DFT-r2SCAN run on TiPdZn (space group P-3m1) finished: bare intraband plasma frequency ħω_p = 2.78 eV, unscreened plasma energy (minimum over polarisation directions) = 2.70 eV, position of the lowest plasmon resonance = 13.51 eV, quasi-static Q_LSPR (−ε1/ε2) at 633 nm = 0.16, solar absorptance at zero transmittance = 41 %, visible light transmittance of a 10 nm film = 26 %
DFT-r2SCAN run on CaY4Pd15 (space group P4/mmm) finished: bare intraband plasma frequency ħω_p = 4.25 eV, unscreened plasma energy (minimum over polarisation directions) = 4.06 eV, position of the lowest plasmon resonance = 9.39 eV, solar absorptance at zero transmittance = 51 %, visible light transmittance of a 10 nm film = 22 %, spectral width of the indefinite-permittivity range = 0.00 eV
DFT-r2SCAN run on IrZn3 (space group P63/mmc) finished: bare intraband plasma frequency ħω_p = 6.04 eV, unscreened plasma energy (minimum over polarisation directions) = 5.52 eV, position of the lowest plasmon resonance = 16.90 eV, quasi-static Q_LSPR (−ε1/ε2) at 633 nm = 0.49, solar absorptance at zero transmittance = 33 %, visible light transmittance of a 10 nm film = 30 %
DFT-r2SCAN run on In2AuHf (space group P4/mmm) finished: bare intraband plasma frequency ħω_p = 5.00 eV, unscreened plasma energy (minimum over polarisation directions) = 4.87 eV, position of the lowest plasmon resonance = 12.73 eV, solar absorptance at zero transmittance = 43 %, visible light transmittance of a 10 nm film = 18 %, spectral width of the indefinite-permittivity range = 0.00 eV
DFT-r2SCAN run on CrB-type yttrium monosilicide (space group Cmcm) finished: bare intraband plasma frequency ħω_p = 3.78 eV, unscreened plasma energy (minimum over polarisation directions) = 2.05 eV, position of the lowest plasmon resonance = 14.92 eV, solar absorptance at zero transmittance = 52 %, visible light transmittance of a 10 nm film = 32 %, spectral width of the indefinite-permittivity range = 0.38 eV
DFT-r2SCAN run on Hf3Si (space group I4/mmm) finished: bare intraband plasma frequency ħω_p = 4.09 eV, unscreened plasma energy (minimum over polarisation directions) = 3.45 eV, position of the lowest plasmon resonance = 17.40 eV, quasi-static Q_LSPR (−ε1/ε2) at 633 nm = 0.04, solar absorptance at zero transmittance = 41 %, visible light transmittance of a 10 nm film = 25 %
DFT-r2SCAN run on Mg6Pt2Au (space group Immm) finished: bare intraband plasma frequency ħω_p = 6.24 eV, unscreened plasma energy (minimum over polarisation directions) = 6.19 eV, position of the lowest plasmon resonance = 7.55 eV, quasi-static Q_LSPR (−ε1/ε2) at 633 nm = 1.0, solar absorptance at zero transmittance = 27 %, visible light transmittance of a 10 nm film = 26 %
DFT-r2SCAN run on PtZr3S (space group Cmcm) finished: bare intraband plasma frequency ħω_p = 3.37 eV, unscreened plasma energy (minimum over polarisation directions) = 2.92 eV, position of the lowest plasmon resonance = 17.42 eV, quasi-static Q_LSPR (−ε1/ε2) at 633 nm = 0.12, solar absorptance at zero transmittance = 42 %, visible light transmittance of a 10 nm film = 24 %
DFT-r2SCAN run on RuWNbTa (space group F-43m) finished: bare intraband plasma frequency ħω_p = 3.97 eV, position of the lowest plasmon resonance = 15.66 eV, quasi-static Q_LSPR (−ε1/ε2) at 633 nm = 0.23, solar absorptance at zero transmittance = 36 %, visible light transmittance of a 10 nm film = 12 %, average interband contribution to Im(ε) in the 800–2500 nm range = 47
DFT-r2SCAN run on PdSmSi (space group Pnma) finished: bare intraband plasma frequency ħω_p = 3.66 eV, unscreened plasma energy (minimum over polarisation directions) = 3.23 eV, position of the lowest plasmon resonance = 15.06 eV, solar absorptance at zero transmittance = 50 %, visible light transmittance of a 10 nm film = 35 %, spectral width of the indefinite-permittivity range = 0.00 eV
DFT-r2SCAN run on SnNi3La4 (space group Pmm2) finished: bare intraband plasma frequency ħω_p = 2.11 eV, unscreened plasma energy (minimum over polarisation directions) = 1.68 eV, position of the lowest plasmon resonance = 11.64 eV, solar absorptance at zero transmittance = 45 %, visible light transmittance of a 10 nm film = 24 %, spectral width of the indefinite-permittivity range = 0.00 eV
DFT-r2SCAN run on Zn2AgCu (space group P4/mmm) finished: bare intraband plasma frequency ħω_p = 8.98 eV, unscreened plasma energy (minimum over polarisation directions) = 8.44 eV, position of the lowest plasmon resonance = 11.73 eV, quasi-static Q_LSPR (−ε1/ε2) at 633 nm = 4.4, solar absorptance at zero transmittance = 19 %, visible light transmittance of a 10 nm film = 48 %